r2SCAN+rVV10 gives Li2MgSiSe4 (space group Pna21) a density of 3.38 g/cm³, an energy above the lowest-energy combination of other phases of 0 meV atom⁻¹ and a cohesive energy per atom of 3.71 eV atom⁻¹.
PBE0 predicts that LuAl(BO3)2 (space group No. 148) has a net magnetization of 0.0 μ_B/atom.
PBEsol+D3(BJ) predicts that LiZnP (space group F-43m) has an effective mass of electrons of 0.31 m0.
HSE06+D3 gives KNH2 (potassium amide) (space group No. 11) a net magnetization of 0.0 μ_B/atom.
r2SCAN meta-GGA predicts that defect chalcopyrite CdGa2Se4 (space group I-4) has a density of 5.16 g/cm³, an energy above the lowest-energy combination of other phases of -19 meV atom⁻¹ and a cohesive energy per atom of 3.16 eV atom⁻¹. In the lab, it shows a density of 5.32 g/cm³ (defect chalcopyrite).
vdW-DF-cx predicts that SnGe2SiO8 (space group P-1) has a calculated band-gap energy of 1.9 eV.
DFT (PBEsol) predicts that ReAl2 (space group P63/mmc) has an atomic volume of 16 Å³ per atom.
HSE06 hybrid DFT predicts that a freestanding sheet of BiSb3S6 (-0.8% biaxial strain in its plane) (remark: doubtful: the step to a band edge, which was taken from another method's bands, may not hold here) has a calculated band-gap energy of 1.2 eV.
HSE06 hybrid DFT predicts that Ba3B6O11F2 (space group No. 4) has a calculated band-gap energy of 7.1 eV.
DFT-LDA predicts that a freestanding sheet of SnSe2 (tin diselenide) (two layers, parallel, Se over Se) has a conduction band minimum below the vacuum level of 5.5 eV.
PET-OMAD-S (machine-learned potential) gives L10 TiGa an arithmetic mean of the Voigt and Reuss shear moduli of 61.32 GPa, an E_Hill of 156.0 GPa, an elastic modulus C11 of 175.6 GPa, an elastic modulus C12 of 71.56 GPa, an elastic modulus C13 of 87.46 GPa and an elastic modulus C33 of 185.0 GPa.
HSE06@PBE predicts that zincblende indium phosphide (+1.5% biaxial strain in the (001) plane, other dimensions held) has a calculated band-gap energy of 1.1 eV. In experiments on unstrained InP (F-43m), the band gap is 1.3 eV (300 K).
DFT (PBEsol) predicts that ordered LaAs0.5P0.5 (space group No. 123) has a density of 5.772 g/cm³, an average nearest-neighbour interatomic distance of 3.022 Å, an average distance from P to its 6 nearest neighbors of 3.022 Å and an average distance from As to its 6 nearest neighbors of 3.022 Å.
r2SCAN+U gives LiMnRuO4 (space group No. 74) an enthalpy of formation of -1.7 eV atom⁻¹.
r2SCAN meta-GGA predicts that LaPt2Cd2 (space group No. 139) has a frequency of the highest optical mode at q = 0 neglecting LO–TO splitting of 155 cm-1, a lowest optic-mode frequency ω_opt,min of 63 cm-1 and an in-phase vibration frequency of La and its periodic replicas of 75 cm-1.
r2SCAN meta-GGA predicts that Nb5AuBeGa (space group No. 69) has a density of 9.31 g/cm³, an energy above the lowest-energy combination of other phases of 24 meV atom⁻¹, a cohesive energy per atom of 5.50 eV atom⁻¹ and a density of states at the Fermi level of 0.78 per eV per atom.